DFT results

[PBEsol] Pt-Ag compound Pt3Ag (P-6m2): phonon-limited basal-plane resistivity at 300 K = 8.931 μΩ·cm, phonon-limited electrical resistivity ρc at 300 K = 16.69 μΩ·cm, electron-phonon coupling strength λ = 0.412, 300 K electron mean free path = 7.017 nm
[PBEsol] WTi3C4 (I4/mmm): phonon-limited basal-plane resistivity at 300 K = 18.52 μΩ·cm, phonon-limited electrical resistivity ρc at 300 K = 27.04 μΩ·cm, electron-phonon coupling strength λ = 0.496, 300 K electron mean free path = 6.166 nm
[PBEsol] TiTa3C2P2 (P3m1), in the unit cell of TiV3C2P2: phonon-limited basal-plane resistivity at 300 K = 8.810 μΩ·cm, phonon-limited electrical resistivity ρc at 300 K = 8.329 μΩ·cm, electron-phonon coupling strength λ = 0.229, 300 K electron mean free path = 17.20 nm
[r2SCAN] Zr-Cu-Sn compound ZrCu2Sn (P6_3/mmc): phonon-limited basal-plane resistivity at 300 K = 26.45 μΩ·cm, phonon-limited electrical resistivity ρc at 300 K = 25.58 μΩ·cm, electron-phonon coupling strength λ = 0.148, 300 K electron mean free path = 19.88 nm
[r2SCAN] zirconium niobium nitride ZrNb5N6 (R32): phonon-limited basal-plane resistivity at 300 K = 26.06 μΩ·cm, phonon-limited electrical resistivity ρc at 300 K = 38.46 μΩ·cm, electron-phonon coupling strength λ = 0.225, 300 K electron mean free path = 7.701 nm
[PBEsol] Sc-Zr-Ni-Ga compound ScZrNi4Ga2 (P-6m2), in the unit cell of LaZrNi4Ga2: phonon-limited basal-plane resistivity at 300 K = 24.96 μΩ·cm, phonon-limited electrical resistivity ρc at 300 K = 75.06 μΩ·cm, electron-phonon coupling strength λ = 0.446, 300 K electron mean free path = 4.056 nm
[PBEsol] MgAg5 (P-62m): phonon-limited basal-plane resistivity at 300 K = 3.191 μΩ·cm, phonon-limited electrical resistivity ρc at 300 K = 2.768 μΩ·cm, electron-phonon coupling strength λ = 0.175, 300 K electron mean free path = 32.97 nm
[r2SCAN] Ti-V-Sn compound Ti2VSn (P4/mmm): phonon-limited basal-plane resistivity at 300 K = 47.47 μΩ·cm, phonon-limited electrical resistivity ρc at 300 K = 52.27 μΩ·cm, electron-phonon coupling strength λ = 0.590, 300 K electron mean free path = 2.940 nm
[r2SCAN] strontium calcium lithium nitride SrCa2LiN (P4/mmm): phonon-limited basal-plane resistivity at 300 K = 22.52 μΩ·cm, phonon-limited electrical resistivity ρc at 300 K = 19.23 μΩ·cm, electron-phonon coupling strength λ = 0.225, 300 K electron mean free path = 8.649 nm
[r2SCAN] platinum aluminum silicide PtAl4Si (R-3m): phonon-limited basal-plane resistivity at 300 K = 11.91 μΩ·cm, phonon-limited electrical resistivity ρc at 300 K = 29.02 μΩ·cm, electron-phonon coupling strength λ = 0.484, 300 K electron mean free path = 9.868 nm
[r2SCAN] Zr-W-Al compound Zr2W3Al (R-3m): phonon-limited basal-plane resistivity at 300 K = 27.10 μΩ·cm, phonon-limited electrical resistivity ρc at 300 K = 34.15 μΩ·cm, electron-phonon coupling strength λ = 0.574, 300 K electron mean free path = 3.602 nm
[PBEsol] anti-rutile Ti2N: phonon-limited basal-plane resistivity at 300 K = 31.57 μΩ·cm, phonon-limited electrical resistivity ρc at 300 K = 12.04 μΩ·cm, electron-phonon coupling strength λ = 0.311, 300 K electron mean free path = 6.474 nm